{"compound": "NiIr", "space_group": "P4/mmm, #123", "method": "MACE-MPA-0 (machine-learned potential)", "unit cell volume (Z = 1) [Å³]": 25.67, "volume per atom [Å³]": 12.84}
{"compound": "Zr3GeO", "space_group": "Cmcm, #63", "method": "SevenNet-0 (machine-learned potential)", "unit cell volume (Z = 4) [Å³]": 337.2}
{"compound": "SrPbTi2O6", "space_group": "P4/mmm, #123", "method": "DFT (r2SCAN)", "unit cell volume (Z = 1) [Å³]": 121.1}
{"compound": "ordered BeTe0.75Se0.25", "space_group": "Pmn21, #31", "method": "hybrid DFT (HSE06)", "unit cell volume (16 atoms) [Å³]": 334.7}
{"compound": "zinc blende cadmium(II) sulfide", "method": "SevenNet-l3i5+D3(BJ) (machine-learned potential)", "unit cell volume [Å³]": 202.0, "number of formula units Z": 4}
{"compound": "Rb2ZnGeSe4", "space_group": "P4/nbm, #125", "method": "PET-OMAD-S (machine-learned potential)", "conventional cell volume [Å³]": 435.9, "number of atoms in the cell": 16}
{"compound": "LaCoSi3", "space_group": "Fmm2, #42", "method": "hybrid DFT (HSE06)", "cell volume V (20 atoms) [Å³]": 329.7}
{"compound": "gold diantimonide", "space_group": "Fm-3m, #225", "method": "MACE-MPA-0 (machine-learned potential)", "volume of the conventional unit cell (12 atoms) [Å³]": 320.6}
{"compound": "Ca(OH)2·H2O", "space_group": "Pmc21, #26", "method": "r²SCAN+D3", "volume of the conventional unit cell (16 atoms) [Å³]": 130.2}
{"compound": "ordered BiSbS1.5Te0.5Se", "space_group": "Pm, #6", "method": "SevenNet-0+D3(BJ) (machine-learned potential)", "cell volume V [Å³]": 528.8, "number of atoms in the cell": 20}
{"compound": "GST-124", "space_group": "I-4m2, #119", "method": "DFT (PBE)", "conventional cell volume (14 atoms) [Å³]": 462.4}
{"compound": "Li23CuHf12O36", "space_group": "C2", "method": "DFT (r2SCAN)", "conventional cell volume [Å³]": 1439, "number of formula units Z": 2}
{"compound": "tungsten(VI) oxytetrachloride", "space_group": "I4, #79", "method": "r²SCAN+rVV10", "volume of the conventional unit cell [Å³]": 277.1, "number of atoms in the cell": 12, "volume per atom [Å³]": 23.09}
{"compound": "zinc orthosilicate", "space_group": "R-3, #148", "method": "optB86b-vdW", "volume of the conventional unit cell (hexagonal axes) [Å³]": 1590, "number of formula units Z": 18, "volume per atom [Å³]": 12.62}
{"compound": "Ag2Ga3Sn3", "space_group": "C222, #21", "method": "DFT (PBEsol)", "cell volume (16 atoms) [Å³]": 331.5}
{"compound": "L12 MnPt3", "method": "DFT (PBEsol)", "conventional cell volume [Å³]": 58.09, "number of atoms in the cell": 4}